Calculated properties

Pd5TiSc4 [P4/mmm] by r²SCAN => E_f -0.81 eV/atom
Ca4AgAuO6 [C2/m], 1 + 1 superlattice by GGA-PBEsol => E_f -2.07 eV/atom